compound, space group, method, result
monoclinic La1 N2 P1, #15, r2SCAN shifted to the HSE06 gap, refractive index in the long-wavelength limit 2.35; high-frequency dielectric constant 5.54; refractive index n (λ = 589 nm) 2.52; zero-frequency electronic birefringence Δn(0) 0.405; Δn(589 nm) 0.500; absorption threshold for vertical transitions at α = 1 μm⁻¹ 2.68 eV
rhombohedral As2 Ca1 Li4, #166, r2SCAN shifted to the HSE06 gap, refractive index in the long-wavelength limit 2.72; high-frequency dielectric constant 7.37; refractive index n (λ = 589 nm) 3.12; zero-frequency electronic birefringence Δn(0) 0.127; Δn(589 nm) 0.266; absorption threshold for vertical transitions at α = 1 μm⁻¹ 2.65 eV
monoclinic B1 Ba1 Bi1 S4, #11, r2SCAN shifted to the HSE06 gap, refractive index in the long-wavelength limit 2.70; high-frequency dielectric constant 7.27; refractive index n (λ = 589 nm) 2.96; zero-frequency electronic birefringence Δn(0) 0.062; Δn(589 nm) 0.127; absorption threshold for vertical transitions at α = 1 μm⁻¹ 2.71 eV
orthorhombic Cs1 Cu1 Dy2 S4, #63, r2SCAN shifted to the HSE06 gap, refractive index in the long-wavelength limit 2.37; high-frequency dielectric constant 5.63; refractive index n (λ = 589 nm) 2.53; zero-frequency electronic birefringence Δn(0) 0.120; Δn(589 nm) 0.146; absorption threshold for vertical transitions at α = 1 μm⁻¹ 3.35 eV
monoclinic ordered Cs0.5Rb0.5BeAs, #8, r2SCAN+rVV10 shifted to the HSE06 gap, refractive index in the long-wavelength limit 2.41; high-frequency dielectric constant 5.82; refractive index n (λ = 589 nm) 2.69; zero-frequency electronic birefringence Δn(0) 0.452; Δn(589 nm) 0.719; absorption threshold for vertical transitions at α = 1 μm⁻¹ 2.70 eV
triclinic C14H10Cl2O2, #2, r2SCAN+rVV10 shifted to the HSE06 gap, refractive index in the long-wavelength limit 1.82; high-frequency dielectric constant 3.31; refractive index n (λ = 589 nm) 1.87; zero-frequency electronic birefringence Δn(0) 0.354; Δn(589 nm) 0.393; Abbe coefficient 23
monoclinic Rb2 Sn1 Te4 Th1, #10, r2SCAN+rVV10 shifted to the HSE06 gap, refractive index in the long-wavelength limit 2.79; high-frequency dielectric constant 7.77; refractive index n (λ = 589 nm) 3.48; zero-frequency electronic birefringence Δn(0) 0.423; Δn(589 nm) 1.092; absorption threshold for vertical transitions at α = 1 μm⁻¹ 2.11 eV
Sr2RhRuO6, R-3, r2SCAN shifted to the HSE06 gap, refractive index in the long-wavelength limit 3.26; high-frequency dielectric constant 10.7; refractive index n (λ = 589 nm) 4.58; zero-frequency electronic birefringence Δn(0) 0.061; Δn(589 nm) 0.204; absorption threshold for vertical transitions at α = 1 μm⁻¹ 1.44 eV
KErMgCl6, P-31c, r2SCAN+rVV10 shifted to the HSE06 gap, refractive index in the long-wavelength limit 1.65; high-frequency dielectric constant 2.73; refractive index n (λ = 589 nm) 1.67; zero-frequency electronic birefringence Δn(0) 0.015; Δn(589 nm) 0.017; Abbe coefficient 47
triclinic C8H16Cl2N2OPtS, #2, r2SCAN+rVV10 shifted to the HSE06 gap, refractive index in the long-wavelength limit 1.76; high-frequency dielectric constant 3.10; refractive index n (λ = 589 nm) 1.79; zero-frequency electronic birefringence Δn(0) 0.201; Δn(589 nm) 0.219; Abbe coefficient 36
monoclinic As1 Cs1 S4 Sr1, #11, r2SCAN+rVV10 shifted to the HSE06 gap, refractive index in the long-wavelength limit 2.07; high-frequency dielectric constant 4.27; refractive index n (λ = 589 nm) 2.14; zero-frequency electronic birefringence Δn(0) 0.057; Δn(589 nm) 0.071; Abbe coefficient 18
triclinic As2 Cr1 K1 O7, #2, r2SCAN+U shifted to the HSE06 gap, refractive index in the long-wavelength limit 1.75; high-frequency dielectric constant 3.05; refractive index n (λ = 589 nm) 1.77; zero-frequency electronic birefringence Δn(0) 0.035; Δn(589 nm) 0.037; Abbe coefficient 42
cubic Cl3 Fr1 Yb1, #221, r2SCAN shifted to the HSE06 gap + spin-orbit coupling, refractive index in the long-wavelength limit 1.76; high-frequency dielectric constant 3.11; refractive index n (λ = 589 nm) 1.83; absorption threshold for vertical transitions at α = 1 μm⁻¹ 2.69 eV; calculated absorption onset energy minus bandgap 0.33 eV; absorption threshold for vertical transitions at α = 10 μm⁻¹ 3.06 eV
C6H22B10Ge2, P2/c, r2SCAN+rVV10 shifted to the HSE06 gap, refractive index in the long-wavelength limit 1.79; high-frequency dielectric constant 3.20; refractive index n (λ = 589 nm) 1.82; zero-frequency electronic birefringence Δn(0) 0.020; Δn(589 nm) 0.023; Abbe coefficient 40
triclinic C6H14Cl4N2Pd, #2, r2SCAN+rVV10 shifted to the HSE06 gap, refractive index in the long-wavelength limit 1.77; high-frequency dielectric constant 3.12; refractive index n (λ = 589 nm) 1.80; zero-frequency electronic birefringence Δn(0) 0.074; Δn(589 nm) 0.088; Abbe coefficient 27
Na3TmSc2Se6, C2/m, r2SCAN shifted to the HSE06 gap, refractive index in the long-wavelength limit 2.43; high-frequency dielectric constant 5.89; refractive index n (λ = 589 nm) 2.62; zero-frequency electronic birefringence Δn(0) 0.173; Δn(589 nm) 0.257; absorption threshold for vertical transitions at α = 1 μm⁻¹ 3.11 eV